First-principles data

Mn9Al (Pmc2_1) by r²SCAN → magnetic moment per formula unit 0.00 μB
K4HgSb2 (R-3m) by r2SCAN+rVV10 → magnetic moment per formula unit 0.00 μB
BiCu2O2(PO4) (Pnma) by r2SCAN+U → net magnetic moment 0.00 μB/formula unit
La3RuSn (Pm) by r²SCAN → total magnetic moment 0.46 μB per formula unit